Calculated properties

Hf2 Nb5 in R-3m, No. 166 by BEEF-vdW → average DOS within approximately ±0.2 eV of the Fermi level 1.553 states/eV per atom
Al4 Ni1 Ti1 in P-1, No. 2 by DFT-r2SCAN → volumetric mass density 3.929 g/cm³, nearest-neighbor distance averaged over all atoms 2.436 Å, lattice constant a 7.421 Å, length of lattice vector b 7.672 Å, c-axis lattice parameter 7.690 Å
1T-NbSe2 in P-3m1, -0.75% uniaxial strain along [1-100] by GFN1-xTB (tight binding) → minimum optical phonon frequency ω<sub>min</sub> at the Γ point (imaginary modes negative) 103.1 1/cm
Hg1 Te2 Zn1 in I-42d, No. 122 by r2SCAN+rVV10 → volumetric mass density 6.94 g/cm³, energy above the convex hull of competing phases 3 meV per atom, atomization energy per atom 2.20 eV atom⁻¹
Au4 Ga2 La1 Mg1 in R-3m, No. 166 by DFT-r2SCAN → cell volume per atom 19.8 Å³ per atom
Ga2 Te3 in Imm2, No. 44 by r2SCAN+rVV10 → calculated E<sub>gap</sub> 0.52 eV [expt.: Ga2 Te3 (defect zincblende, F-43m): band gap = 1.35 eV]
C<sub>9</sub>H<sub>14</sub>F<sub>6</sub>N<sub>3</sub>P in P-1, No. 2 by r2SCAN with spin–orbit coupling → VB spin splitting 0.00 meV, valence-band spin-splitting constant 0.00 eV Å, conduction-band spin splitting 0.00 meV, conduction-band spin-splitting coefficient α 0.00 eV Å
InMoO4 in Cmmm, neutral O vacancy, site 4i at 0 0.32 0, O-rich by r2SCAN+U → net magnetic moment change Δμ 2 Bohr magnetons